DFT results

compound; symmetry; theory; magnetic moment [μB per formula unit]
Ag3 Lu1 O12 V4; C2/m; PBE+U; 0.14